Simulation summary

r2SCAN+rVV10 predicts that a film of AgLaOS(001) on Ba5Ta4O15(0001) has a work of separation of 0.93 J/m², a shortest distance across of 2.35 Å and an interface dipole of 1.77 eV.
r2SCAN+rVV10 gives a film of CaMoO4(001) on t-ZrO2(100), coincidence cell 2 a work of separation of 0.884 J/m², a shortest distance across of 2.22 Å and an interface dipole of 0.641 eV.